Simulation summary

Compound & Space group & Case & Method & Result \\
\hline
Ag-Zn-In compound Ag$_9$ZnIn$_2$ & No. 123 & - & r²SCAN & Ag 4d orbital occupancy per atom 9.8; band center ε_4d − E$_F$ of occupied Ag states -5.11 eV; Zn 3d orbital occupancy per atom 10; band center ε_3d − E$_F$ of occupied Zn states -7.71 eV; In 5s orbital occupancy per atom 1.4; band center ε_5s − E$_F$ of occupied In states -5.97 eV \\
Rb$_2$AgAsS$_4$ & No. 2 & free holes & r2SCAN with spin–orbit coupling & (S²σ/τ)_max at room temperature 9.5 ×10¹⁰ W/(m K² s); (S²σ/τ)_max at T = 600 K 14 ×10¹⁰ W/(m K² s); (S²σ/τ)_max at T = 900 K 15 ×10¹⁰ W/(m K² s) \\